crystal & space group & system & method & γ_surf [J/m2] \\
\hline
Ni6TiZn & Cmmm, orthorhombic & (010) surface plane & r2SCAN & 2.3 \\